First-principles data

Q: What does GFN1-xTB (tight binding) give for rock-salt GaN (Fm-3m)?
A: The cell volume (8 atoms) is 88.19 Å³.

Q: What does DFT-r2SCAN give for Am₂AuPd₃Si₄ (P4̄m2, No. 115)?
A: The cell volume is 178.3 Å³ and the number of formula units Z is 1.

Q: What does PET-MAD-S 1.6 (machine-learned potential) give for BiCs₂Na (P6₃/mmc, No. 194)?
A: The cell volume (8 atoms) is 385.8 Å³ and the volume per atom is 48.22 Å³.

Q: What does DFT-r2SCAN give for AgTe₂Y (P4̄2₁m, No. 113)?
A: The cell volume (Z = 2) is 239.5 Å³.

Task: estimate the PET-OMat-S (machine-learned potential) result for Co₄FeNi₆Pt (Immm, No. 71).
Answer: cell volume 272.8 Å³, number of formula units Z 2 and volume per atom 11.37 Å³

Q: What does HSE06+D3(BJ) give for BiSbSe3 (Pmn21)?
A: The cell volume (Z = 4) is 522.5 Å³.

Task: estimate the SevenNet-l3i5 (machine-learned potential) result for WTi3C4 (C2/m).
Answer: cell volume (Z = 2) 164.3 Å³ and volume per atom 10.27 Å³

Task: estimate the AM05 result for Al₂GeMgN₄ (I4̄2m, No. 121).
Answer: cell volume (16 atoms) 178.8 Å³

Task: estimate the DFT-r2SCAN result for BaO (P4₂/mnm, No. 136).
Answer: cell volume (Z = 4) 216.5 Å³

Q: What does DFT-PBEsol give for Mo₃N₅Ru₂ (P6̄m2, No. 187)?
A: The cell volume is 100.1 Å³, the number of atoms in the cell is 10 and the volume per atom is 10.01 Å³.

Task: estimate the MACE-MPA-0 (machine-learned potential) result for HgMg₂Te₄Zn (R3m, No. 160).
Answer: cell volume (hexagonal axes) 814.5 Å³ and number of formula units Z 3

Q: What does PET-OMAD-S (machine-learned potential) give for In4PSb3 (Pmm2)?
A: The cell volume (8 atoms) is 256.1 Å³ and the volume per atom is 32.01 Å³.

Q: What does DFT-PBE give for ordered Cd₀.₅Zn₀.₅Se (P4̄m2, No. 115)?
A: The cell volume (4 atoms) is 105.7 Å³.

Task: estimate the DFT-HSE06 result for alpha-Ti (P6₃/mmc, No. 194).
Answer: cell volume 34.37 Å³ and number of atoms in the cell 2

Q: What does DFT-r2SCAN give for Ca₆FGa₂N (Fm3̄m, No. 225)?
A: The cell volume (Z = 4) is 912.8 Å³.

Q: What does rev-vdW-DF2 give for Mg₂Mn₂SSeTe₂ (P4mm, No. 99) (remark: not the ground state)?
A: The cell volume is 175.7 Å³ and the number of formula units Z is 1.

Q: What does SevenNet-l3i5 (machine-learned potential) give for O₆Pd₂Zr (P3̄1m, No. 162)?
A: The cell volume (9 atoms) is 106.7 Å³.

Task: estimate the PET-OMAD-S (machine-learned potential) result for CdCl₃K (Pm3̄m, No. 221).
Answer: cell volume (5 atoms) 137.1 Å³

Task: estimate the DFT-r2SCAN result for Ti2InN (C2/m).
Answer: cell volume 114.8 Å³, number of formula units Z 2 and volume per atom 14.35 Å³

Q: What does DFT-PBEsol give for Al₅NP₄ (Imm2, No. 44)?
A: The cell volume is 359.2 Å³ and the number of formula units Z is 2.

Q: What does PET-OMat-S (machine-learned potential) give for InNi₆Ta (P6̄m2, No. 187)?
A: The cell volume is 100.6 Å³ and the number of formula units Z is 1.

Task: estimate the vdW-DF result for hexagonal close-packed Ir.
Answer: cell volume (2 atoms) 30.27 Å³

Task: estimate the DFT-r2SCAN result for GaLa₂Ni₂ (Cmmm, No. 65).
Answer: cell volume 215.2 Å³, number of atoms in the cell 10 and volume per atom 21.52 Å³

Q: What does r²SCAN+rVV10 give for La2(CN2)NCl (Cmmm)?
A: The cell volume is 504.0 Å³ and the number of formula units Z is 4.

Q: What does SG4 give for C₂NiY (Amm2, No. 38)?
A: The cell volume (Z = 2) is 94.26 Å³.

Q: What does MEAM (force field) give for Co₂MnNi (P3m1, No. 156)?
A: The cell volume is 45.21 Å³ and the number of formula units Z is 1.

Q: What does DFT-r2SCAN give for CuNiTi (I4mm, No. 107)?
A: The cell volume (6 atoms) is 75.72 Å³ and the volume per atom is 12.62 Å³.

Task: estimate the DFT-r2SCAN result for PdAu2In (Fm-3m).
Answer: cell volume (16 atoms) 281.1 Å³ and volume per atom 17.57 Å³

Q: What does DFT-r2SCAN give for ThIrSb (P-62m)?
A: The cell volume (Z = 3) is 209.2 Å³.

Q: What does MACE-MPA-0 (machine-learned potential) give for GePd₆Si₂ (P6̄, No. 174)?
A: The cell volume (Z = 1) is 133.1 Å³.

Q: What does LAK give for MoRuTi₂ (Fm3̄m, No. 225)?
A: The cell volume (Z = 4) is 250.6 Å³ and the volume per atom is 15.66 Å³.

Task: estimate the DFT-r2SCAN result for AlO₆PbSrTa (F4̄3m, No. 216).
Answer: cell volume 478.0 Å³ and number of atoms in the cell 40